Simulation summary

Al₄Ga₃Ba₂Ge [P4̄m2, #115] was studied in DFT (r2SCAN), where its average Ba Bader charge equals 1.19 e, its average Ga Bader charge equals -1.43 e, its average Al Bader charge equals 0.85 e and its average Ge Bader charge equals -1.48 e. TiVIr6 [P4/mmm] was studied in DFT (r2SCAN), where its DOS(E_F) (with SOC) equals 0.50 per eV per atom and its cohesive energy per atom with spin-orbit coupling (SOC) equals 6.62 eV per atom. Zn₅Cu₂Ru [I4/mmm, #139] was studied in DFT (r2SCAN), where its average Ru Bader charge equals -0.55 e, its average Cu Bader charge equals -0.16 e and its average Zn Bader charge equals 0.18 e. Within DFT-PBEsol, PtNiTi₂ [P4mm, #99] is found to have a lowest Γ-point phonon frequency excluding acoustic modes (imaginary reported as negative) of 117.5 1/cm. Within DFT (r2SCAN), SnIn₅Pd₆ [Cmmm, #65] is found to have a DOS at E_F of 0.32 per eV per atom. Within DFT (r2SCAN), Zr2CuAs [P21/m] is found to have a single-crystal elastic constant C44 of 118 GPa, a single-crystal elastic constant C55 of 74.6 GPa, a single-crystal elastic constant C66 of 85.9 GPa, a single-crystal elastic constant C15 of 7.5 GPa, a single-crystal elastic constant C25 of -8.5 GPa and a single-crystal elastic constant C35 of 14.4 GPa. Ga3Al3P2Sb4 [P3m1] was studied in PET-MAD-S 1.6 (machine-learned potential), where its G_VRH equals 32.75 GPa, its Hill-averaged Young's modulus equals 82.58 GPa, its C11 equals 102.2 GPa, its C12 equals 37.98 GPa, its C13 equals 27.53 GPa and its C33 equals 128.1 GPa. a CsCl-type NdZn(110)/orthorhombic CaB₂O₄(001) junction was studied in r²SCAN+rVV10, where its shortest interfacial contact distance equals 2.44 angstrom and its interface dipole (ID) equals 1.13 eV.